First-principles data

Formula	Space group	Functional	Remark	Total spin moment per formula unit [μB]
cubic GeMn6Si	Pm-3, cubic	r²SCAN	doubtful: the run may have ended in a false, metastable or unconverged electronic or spin state; another spin order may be lower	10.39